{"compound": "CaLa2SnO6 (calcium lanthanum tin oxide)", "space_group": "R3, rhombohedral", "method": "PBEsol", "cell volume (hexagonal axes) [Å³]": 433.0, "number of atoms in the cell": 30}
{"compound": "intermetallic Tm2Zr5Nb", "space_group": "Amm2, orthorhombic", "method": "r²SCAN", "unit cell volume [Å³]": 383.7, "number of formula units Z": 2}
{"compound": "NaLuTe2 (sodium lutetium telluride)", "space_group": "P6_3/mmc, hexagonal", "method": "PBEsol", "cell volume (Z = 2) [Å³]": 241.5}
{"compound": "intermetallic Nb6Zn7", "space_group": "R-3m, rhombohedral", "method": "r²SCAN", "unit cell volume (hexagonal axes) [Å³]": 602.2, "number of formula units Z": 3}
{"compound": "farringtonite tribasic magnesium phosphate", "space_group": "P2_1/c, monoclinic", "method": "BLYP", "volume of the unit cell (26 atoms) [Å³]": 336.2}
{"compound": "copper antimony disulphide", "space_group": "P3m1, trigonal", "method": "PBEsol", "unit cell volume (4 atoms) [Å³]": 85.70}
{"compound": "L12 ZrRh3", "space_group": "Pm-3m, cubic", "method": "PET-MAD-S 1.6 (machine-learned potential)", "cell volume (Z = 1) [Å³]": 60.72, "volume per atom [Å³]": 15.18}
{"compound": "TiNb2CN2", "space_group": "P-6m2, hexagonal", "method": "PBE", "cell volume V (Z = 1) [Å³]": 64.75}
{"compound": "La4Zr3O12 (lanthanum zirconium oxide)", "space_group": "P-1, triclinic", "method": "PBE", "volume of the conventional unit cell (19 atoms) [Å³]": 288.0}
{"compound": "CdAlSbTe", "space_group": "R3m, rhombohedral", "method": "PBEsol", "unit cell volume (hexagonal axes, Z = 3) [Å³]": 377.8, "volume per atom [Å³]": 31.49}
{"compound": "Zr5NiSb9 (zirconium nickel antimonide)", "space_group": "P4/n, tetragonal", "method": "r²SCAN", "conventional cell volume [Å³]": 692.7, "number of atoms in the cell": 30}
{"compound": "UZr2O6", "space_group": "P42/nmc", "method": "r²SCAN", "cell volume (Z = 2) [Å³]": 212.8}
{"compound": "Ir2GaGe2", "space_group": "P-3m1", "method": "r²SCAN", "cell volume V (5 atoms) [Å³]": 80.00, "volume per atom [Å³]": 16.00}
{"compound": "CdSiPAs", "space_group": "Cc", "method": "HSE06", "unit-cell volume (16 atoms) [Å³]": 360.9, "volume per atom [Å³]": 22.56}
{"compound": "rhombohedral perovskite caesium germanium bromide", "method": "revTPSS", "unit cell volume (hexagonal axes, 15 atoms) [Å³]": 548.7}
{"compound": "NbCr2B2", "space_group": "I4/mmm", "method": "r²SCAN", "cell volume V [Å³]": 102.2, "number of atoms in the cell": 10}